According to r2SCAN+rVV10, a Mo(111) contact to single-layer ZrS2 (remark: the sheet didn't stay whole) has an unrelaxed work of separation W_sep of 2.46 J/m2, an interface distance d of 1.63 Å, a contact work function of 4.03 eV and a vacuum level shift on adding the 2D layer of 1.19 eV.